Task: estimate the DFT (LDA) result for tetragonal CHN.
Answer: cell volume V (Z = 2) 63.71 Å³

Q: What does DFT-PBEsol give for Ir4FeTa3 (Cmmm)?
A: The unit-cell volume (Z = 2) is 238.6 Å³.

Q: What does r²SCAN+rVV10 give for Ba6CaZrB6O18 (R-3)?
A: The volume of the unit cell (hexagonal axes, Z = 3) is 1347 Å³.

Q: What does DFT-PBEsol give for Pd3PtGe2Ga2 (Pm)?
A: The unit cell volume (Z = 1) is 125.0 Å³.

Task: estimate the r²SCAN0 result for Y8MnAl7O24 (P-1).
Answer: unit cell volume (Z = 1) 406.0 Å³

Q: What does DFT-r2SCAN give for LiMn2AgAs2 (P4222)?
A: The volume of the conventional unit cell (Z = 2) is 225.6 Å³.

Q: What does PET-OMat-S (machine-learned potential) give for Nb2TiTaO8 (Cm)?
A: The unit-cell volume is 327.1 Å³, the number of formula units Z is 2 and the volume per atom is 13.63 Å³.

Task: estimate the optB88-vdW result for Cd2Ru2LaB (P4/mmm).
Answer: cell volume V 113.5 Å³, number of atoms in the cell 6 and volume per atom 18.92 Å³